Simulation summary

When a (100)-oriented surface of W2P3 [C2/m, no. 12] (10.4 Å thin film) is calculated with vdW-DF (remark: doubtful: it includes the strain energy of another functional's geometry), the surface formation energy is 0.94 J/m^2. We ran r2SCAN shifted to the HSE06 gap + SOC on PbKCl3 [Cmcm, no. 63] and found that its photon energy at which the direct absorption coefficient reaches 1 μm⁻¹ is 3.63 eV, its calculated onset energy in excess of the band gap E_g is 0.18 eV, its photon energy at which the direct absorption coefficient reaches 10 μm⁻¹ is 3.96 eV, its direct-transition absorption coefficient α(589 nm) is 0.00 per μm and its ideal PCE at 0.5 μm absorber thickness (direct transitions only) is 0.7 %. When Bi3Ca2Ba3 [P6_3/mcm, no. 193] is calculated with r2SCAN+rVV10, the spin contribution to the total magnetic moment with SOC is 0.99 μB per formula unit. We ran r2SCAN + SOC on RhNi2Ti [P4/mmm, no. 123] and found that its spin part of the magnetisation is 0.17 T. When Zn2AuPt [Pmmm, no. 47] is calculated with r2SCAN, the mean atoms-in-molecules (AIM) basin volume for Pt is 18.6 Å3, the mean atoms-in-molecules (AIM) basin volume for Au is 19.1 Å3 and the mean atoms-in-molecules (AIM) basin volume for Zn is 10.8 Å3. We ran PBEsol on ZnSe [P3m1, no. 156] (at the lattice parameters of ZnS) and found that its calculated direct gap E_g,dir is 1.903 eV. When unstrained ZnSe (zincblende, F-43m) is measured, the band gap is 2.7 eV (298 K). We ran r2SCAN on Al5As3Se3 [Pmm2] and found that its Fröhlich coupling constant α for holes is 0.990, its E_bind of the hole polaron is 42 meV, its h⁺ polaron eff. mass is 1.5 m₀ and its average LO phonon energy is 40 meV. We ran r2SCAN on CrMo3B4 [Amm2, no. 38] and found that its net magnetization is 0.22 μB/atom. We ran r2SCAN on MnWVTi [F-43m, no. 216] and found that its Ti–Mn nearest-neighbor distance is 2.63 angstrom, its Ti–V nearest-neighbor distance is 2.63 angstrom and its V–W nearest-neighbor distance is 2.63 angstrom. When wurtzite-derived ZnSiN2 is calculated with LAK, the calculated band gap is 4.04 eV. When CsTeF5 [Pnma, no. 62] is calculated with r2SCAN+rVV10, the volume per atom is 18.9 Å3/atom. When O vacancy in SrTe3O8 [P42/m] (site 8k at 0.19 0.59 0.19) is calculated with r2SCAN with HSE06 band edges (remark: further charges may be stable), the no-phonon line energy for electron trapping by the defect in charge state +2 is 2.09 eV, the lattice reorganization energy λ (e⁻ capture, initial q = +2) is 1.20 eV, the mean phonon energy of the q → q − 1 electron-capture transition with q = +2 is 48 meV, the lower limit on the Huang–Rhys factor for electron capture by a center of charge +2 is 25.2, the classical barrier height E_b for radiationless electron capture at defect charge +2 is 0.17 eV and the free-to-bound emission peak (radiative electron capture, initial q = +2) is 0.89 eV. When C16H12N2O2 [P-1, no. 2] is calculated with r2SCAN+rVV10, the C rms displacement from equilibrium along a, ⟨u_a²⟩^(1/2), at 298 K is 0.169 angstrom, the √⟨u_b²⟩ of C at 298 K is 0.158 angstrom, the rms thermal displacement of C atoms parallel to c at 298 K is 0.159 angstrom, the H rms displacement from equilibrium along a, ⟨u_a²⟩^(1/2), at 298 K is 0.221 angstrom, the √⟨u_b²⟩ of H at 298 K is 0.214 angstrom and the rms thermal displacement of H atoms parallel to c at 298 K is 0.230 angstrom. When a (100)-oriented surface of AgCaBa [P2_1/c, no. 14] (Ba-terminated, with Ag beneath) is calculated with r2SCAN, the surface formation energy is 0.42 J/m^2. We ran r2SCAN+U on FeCo3Ac4O12 [P-1, no. 2] and found that its Ac 5f orbital occupancy per atom is 0.4, its centre of gravity of the occupied Ac 5f states with respect to the top of the valence band is -3.15 eV, its O 2p orbital occupancy per atom is 4.9 and its centre of gravity of the occupied O 2p states with respect to the top of the valence band is -3.06 eV. We ran r2SCAN on Bi2PtFeZr2 [I-42d, no. 122] and found that its isochoric specific heat capacity (298 K) is 0.168 J/g·K. We ran r2SCAN on OsSc6O12 [R-3, no. 148] and found that its B_0 is 178 GPa. When CoIr3 [P-6m2, no. 187] is calculated with PBEsol+DMFT, the maximum long-time d-shell magnetic moment in the paramagnetic phase is 0.865 μB and the maximum short-time (τ = 0) d-shell moment is 1.704 μB. We ran r2SCAN+rVV10 on rock-salt CdTe [Fm-3m, no. 225] and found that its Fermi-level density of states g(E_F) in the presence of SOC is 0.44 per eV per atom. We ran r2SCAN + SOC on holes in W3Y2Ba6O18 [R-3m, no. 166] and found that its thermoelectric power (TEP) at 900 K with doping of 1e+18 per cubic centimetre is 862 μV/K, its thermoelectric power (TEP) at 900 K with doping of 1e+19 per cubic centimetre is 664 μV/K, its thermoelectric power (TEP) at 900 K with doping of 1e+20 per cubic centimetre is 465 μV/K and its thermoelectric power (TEP) at 900 K with doping of 1e+21 per cubic centimetre is 266 μV/K. We ran Boltzmann equation in r2SCAN, with S's mass set to 16 on tetragonal ZrOS [P4/nmm] (temperature: 300, grain: 20, mass of: S, mass: 16.0) and found that its average lattice thermal conductivity at room temperature (BTE, r2SCAN) with the atomic mass of one element changed is 17.89 W/(m K), its maximum directional κ_L at room temperature from the r2SCAN phonon Boltzmann transport equation with one element's mass modified is 20.43 W/(m K), its r2SCAN BTE phonon thermal conductivity κ_ph in the direction of poorest heat conduction at room temperature, with one element assigned a different mass is 12.82 W/(m K), its ratio of maximum to minimum directional lattice thermal conductivity at room temperature from the Boltzmann transport equation with r2SCAN and an altered atomic mass for one element is 1.59, its direction-averaged κ_L at room temperature without isotope scattering (r2SCAN phonon BTE, modified atomic mass for one element) is 18.25 W/(m K) and its mean fractional linewidth ⟨Γ/ω⟩ at room temperature from the phonon BTE (r2SCAN, one element assigned a different mass) is 1.07 %. We ran r2SCAN + SOC on Ru2MgO6 [P-31m, no. 162] and found that its magneto-crystalline anisotropy energy density K_MCA is 2.97 MJ/m³ and its magnetocrystalline anisotropy energy is 0.91 meV per magnetic atom. When RhPdGe2 [P21/m] is calculated with r2SCAN, the C46 is -6.3 GPa. We ran r2SCAN on ZnLa3 [Immm, no. 71] and found that its enthalpy of formation is -0.16 eV atom⁻¹. We ran r2SCAN on BeHgRbF6 [C2, no. 5] and found that its magnitude of C_Q(Be) is 0.146 MHz and its max. NQR freq. (Be) is 0.084 MHz. When Nd2MoO10Se2 [P-1, no. 2] is calculated with r2SCAN (remark: without LO-TO splitting), the top zone-centre optical mode is 936 cm-1. When Cd7S2Se3Te2 [R3m, no. 160] is calculated with TASK, the calculated band gap is 1.23 eV. When an indium-on-germanium antisite (In_Ge) in In2GeS4 [Pnma, no. 62] is calculated with r2SCAN with HSE06 band edges, the zero-phonon line for hole capture in charge state -1 is 0.97 eV, the Franck–Condon shift for hole capture at charge -1 is 0.36 eV, the average phonon energy ⟨ħω⟩ for hole trapping at a defect of charge -1 is 22 meV, the lower bound on the electron–phonon coupling strength (Huang–Rhys S) for hole capture at defect charge -1 is 16.4, the crossing-point barrier for nonradiative multiphonon hole capture by the center in charge state -1 is 0.26 eV and the vertical emission energy for radiative hole capture by the -1 state is 0.61 eV. We ran r2SCAN on Sc8CP3S3 [R-3m, no. 166] and found that its enthalpy of formation is -1.67 eV atom⁻¹. When CsTi3O19P5 [Cm, no. 8] is calculated with r2SCAN, the high-frequency dielectric constant ε_∞ is 3.20, the ionic permittivity is 8.46, the index of refraction is 1.79, the optical birefringence is 0.023, the reflectivity below the band gap is 0.080 and the electronic polarisability is 41.0 Å³ per formula unit. When Bi2Yb2KCs [P4mm, no. 99] is calculated with r2SCAN+rVV10, the E above hull is 13 meV atom⁻¹, the cohesion energy is 2.68 eV atom⁻¹, the crystallographic density D_x is 6.22 g/cm³ and the SOC-corrected formation energy is -0.767 eV atom⁻¹. We ran r2SCAN on In2ScBiO6 [R3, no. 146] (evaluated at temperature T = 600 K) and found that its frequency at 50% cumulative lattice thermal conductivity is 41 cm-1 and its frequency at 90% cumulative lattice thermal conductivity is 155 cm-1.